formula	symmetry	method	result
ZrTi2Mo	Fm-3m	DFT-r2SCAN	unit cell volume 286.2 Å³; number of formula units Z 4
CsInSiF6	P3m1, no. 156	r2SCAN+rVV10	unit cell volume (9 atoms) 150.3 Å³